Computed values

According to r2SCAN+rVV10, triclinic C8H20N14Ni (P-1, triclinic) has a formation energy of -0.06 eV/atom.